Computed values

chalcopyrite zinc silicon nitride (carriers: holes) was studied in PBEsol, with HSE06's band energies, where its hole mobility from full matrix elements, along the best axis equals 49 cm²/(V s), its hole mobility in the basal plane, where the crystal is tetragonal, trigonal or hexagonal equals 49 cm²/(V s), its hole mobility along c, where the crystal is tetragonal, trigonal or hexagonal equals 45 cm²/(V s), its weighted hole mobility, the mobility times the density-of-states mass to the power 3/2 equals 230 cm²/(V s), its momentum relaxation time of holes equals 35 fs and its size of the Seebeck coefficient with 10¹⁸ holes per cm³, by that model equals 580 μV/K.